Simulation summary

Q: What does r2SCAN give for manganoquadratite (AgMnAsS₃)?
A: The nearest-neighbour bond length d(As–S) is 2.25 Å, the nearest-neighbour bond length d(Mn–S) is 2.49 Å and the nearest-neighbour bond length d(Ag–S) is 2.60 Å.

Task: estimate the r2SCAN result for YRu₂Si₂ [#139].
Answer: nearest-neighbour bond length d(Ru–Si) 2.36 Å and nearest-neighbour bond length d(Y–Ru) 3.17 Å